[r²SCAN] PdPt2Ag (R-3m): resistivity × MFP, worst axis = 16.5 ×10⁻¹⁶ Ω m², current spin polarization = 4 %
[r²SCAN] VFeAs2 (Pmn21): resistivity × MFP, worst axis = 76.5 ×10⁻¹⁶ Ω m², current spin polarization = -20 %
[r²SCAN] YMg8Ni4 (I4/mmm): resistivity × MFP, worst axis = 19.3 ×10⁻¹⁶ Ω m²
[r²SCAN] SrMgCuGa2 (Imm2): resistivity × MFP, worst axis = 14.7 ×10⁻¹⁶ Ω m²
[r²SCAN] TiMo4Cr (C2/m): resistivity × MFP, worst axis = 11.7 ×10⁻¹⁶ Ω m²
[r²SCAN] Ag3InGa2 (Pmmn): resistivity × MFP, worst axis = 14.3 ×10⁻¹⁶ Ω m²
[r²SCAN] V5Zn (Cmmm): resistivity × MFP, worst axis = 20.7 ×10⁻¹⁶ Ω m²
[r²SCAN] Y3RhPt2In3 (P-62m): resistivity × MFP, worst axis = 18.5 ×10⁻¹⁶ Ω m²
[r²SCAN] Sr2CaLaPt (P4/mmm): resistivity × MFP, worst axis = 39.6 ×10⁻¹⁶ Ω m²
[r²SCAN] VIr2Zn2 (Cmmm): resistivity × MFP, worst axis = 13.3 ×10⁻¹⁶ Ω m²
[r²SCAN] LiBaPd2Ge2 (P-3m1): resistivity × MFP, worst axis = 30.7 ×10⁻¹⁶ Ω m²
[r²SCAN] NbRhB3 (Cmcm): resistivity × MFP, worst axis = 25.1 ×10⁻¹⁶ Ω m²
[r²SCAN] WNiPt6 (I4/mmm): resistivity × MFP, worst axis = 11.9 ×10⁻¹⁶ Ω m²
[r²SCAN] BaMgPdAg (R3m): resistivity × MFP, worst axis = 31.6 ×10⁻¹⁶ Ω m²
[r²SCAN] ThPb (I41/amd): resistivity × MFP, worst axis = 13.8 ×10⁻¹⁶ Ω m²
[r²SCAN] LaCo2Ga2 (Fmmm): resistivity × MFP, worst axis = 54.3 ×10⁻¹⁶ Ω m²